formula	symmetry	system	method	cell volume per atom [Å³/atom]
Fe2CoPdNi4	#51	superlattice period 2 + 2	EAM (force field)	11.7
RbTlRuBr6	#149	-	r2SCAN+rVV10	34.5
BaGa2O4	#40	-	DFT-r2SCAN	15.8
Ba2AgAuIn	#59	superlattice period 2 + 2	DFT-PBEsol	29.6
Ba4AsOTe	#63	-	r2SCAN+rVV10	33.9
Ca2InGaN2	#99	-	vdW-DF3-opt1	16.7
Cs2RbTlCu4Ge4Se12	P4cc	-	DFT-HSE06	30.8
PdSiSb	#14	-	DFT-r2SCAN	19.6